- Tm₂Te₅O₁₃ (space group P1̄): DFT-HSE06 (remark: 4f levels left out) theoretical Eg (1L) 4.36 eV